{"compound": "TiCd2O4", "space_group": "Fd-3m, #227", "method": "r2SCAN + spin-orbit coupling", "valence split off energy [eV]": 0.014, "valence spin splitting [meV]": 0.00, "valence spin splitting coefficient α [eV Å]": 0.00, "conduction spin splitting [meV]": 0.00, "conduction spin splitting coefficient α [eV Å]": 0.00}
{"compound": "PdNaKF6", "space_group": "P312, #149", "method": "r2SCAN + spin-orbit coupling", "valence split off energy [eV]": 0.21, "valence spin splitting [meV]": 2, "conduction spin splitting [meV]": 6}
{"compound": "stannite-type HgCu2SiTe4", "method": "r2SCAN + spin-orbit coupling", "valence split off energy [eV]": 0.52, "valence spin splitting [meV]": 2, "valence spin splitting coefficient α [eV Å]": 0.19, "conduction spin splitting [meV]": 36, "conduction spin splitting coefficient α [eV Å]": 0.97}
{"compound": "FrYSe2", "space_group": "R-3m", "method": "r2SCAN + spin-orbit coupling", "valence split off energy [eV]": 0.46, "valence spin splitting [meV]": 0.00, "valence spin splitting coefficient α [eV Å]": 0.00, "conduction spin splitting [meV]": 0.00, "conduction spin splitting coefficient α [eV Å]": 0.00}